With HSE06 hybrid DFT, we obtain for C incorporated on the N sublattice in BN in No. 194 (remark: further charges may be stable; The perfect crystal gains by a distortion that a defect or a carrier set off in another calculation, so it is probably unstable at 0 K, and these numbers are for the undistorted form) a trap level Et − Ev (0/1-) of 2.14 eV and a trap depth Ec − Et (0/1-) of 2.62 eV.
Calculations on ordered CsK0.5Rb0.5PtC2 in No. 8 (-2% biaxial strain in the (010) plane) with HSE06 hybrid DFT yield a computed min. direct gap of 1.714 eV, an E_strain of 11.76 meV atom⁻¹ and an average in-plane stress (tensile positive) of -3.533 GPa.
With DFT (PBEsol), we obtain for Zr2TiSn in No. 123 a volume per atom of 20.1 Å^3/atom.
Calculations on Co substituting for Mn in Rb2NaMnF6 in I4/mmm (1 in 4) with N12 (remark: doubtful: the moment doesn't fit the electron count, so bands are partly filled on this k-mesh) yield a computed widest DOS gap near the Fermi level EF of 0.775 eV and a computed gap between the highest occupied and lowest unoccupied levels of 0.000 eV.
With r2SCAN meta-GGA, we obtain for NaPbPdO4 in No. 15 a Vzz at the Na nucleus of -0.36 ×10²¹ V/m², a Na-site field-gradient asymmetry parameter of 0.89, an absolute value of the nuclear quadrupole coupling constant of sodium of 0.904 MHz, a maximum sodium nuclear quadrupole resonance (NQR) frequency of 0.508 MHz, a Vzz at the Pb nucleus of -27.6 ×10²¹ V/m² and a Pb-site field-gradient asymmetry parameter of 0.45.
With HSE06 hybrid DFT, we obtain for Sc incorporated on the Hf sublattice paired with La incorporated on the Hf sublattice in o-HfO2 in No. 29 (remark: the host may rearrange around La_Hf–Sc_Hf(+2)) a net magnetic moment of the defect with charge +2 of 2 Bohr magnetons.
With HSE06 hybrid DFT, we obtain for PtCuO2 in No. 10 (on the lattice of PtAgO2) a computed min. direct gap of 1.424 eV.
Calculations on Ca2IrSi in No. 160 with r2SCAN+rVV10 yield an unscreened Drude plasma frequency ħω_p of 4.48 eV, a minimum unscreened ħω_p over polarizations of 2.95 eV, a position of the lowest plasmon resonance of 8.85 eV, a −ε′/ε″ (633 nm) of 0.18, a solar-weighted absorptance of an optically thick sample of 43 % and a T_vis of a 10 nm film of 42 %.
Calculations on MgHfNi2Bi2 in No. 122 with r2SCAN meta-GGA yield a modulus of elasticity in shear of 57.7 GPa, an E-modulus of 145 GPa, a negative ratio of transverse to axial strain of 0.26, a density ρ of 10.3 g/cm3, a bulk modulus B of 99.0 GPa and a universal anisotropy index (5G_V/GR + KV/KR − 6) of 0.03.
With r2SCAN meta-GGA, we obtain for ScZr2Zn9 in No. 166 a plasma frequency ωp of 3.88 eV, a root-mean-square Fermi velocity of 4.70 ×10⁵ m/s, a product of electrical resistivity ρ and carrier mean free path λ of 16.6 ×10⁻¹⁶ Ω m², a minimum plasma frequency of 3.83 eV, a highest plasma frequency ωp in any direction of 3.90 eV and a resistivity–mean free path product along the best axis of 16.2 ×10⁻¹⁶ Ω m².
With r2SCAN meta-GGA, we obtain for β-Y2NCl3 a Cl a-axis RMS displacement at 298 K of 0.116 Å, a Cl rms displacement from equilibrium along b, ⟨u_b²⟩^(1/2), at 298 K of 0.112 Å and a √⟨u_c²⟩ of Cl at 298 K of 0.112 Å.
With r2SCAN+U, we obtain for BaCuFeCmO5 in No. 99 a barium 5p occupation number per atom of 5.9, a centre of gravity of the occupied Ba 5p states with respect to the top of the valence band of -11.85 eV, a copper 3d occupation number per atom of 9.2, a centre of gravity of the occupied Cu 3d states with respect to the top of the valence band of -4.29 eV, an iron 3d occupation number per atom of 5.7 and a centre of gravity of the occupied Fe 3d states with respect to the top of the valence band of -6.06 eV.